Calculated properties

Ge₂TiSnO₆ (Fm3̄m) was studied in DFT (r2SCAN), where its cell volume (40 atoms) equals 488.5 Å³.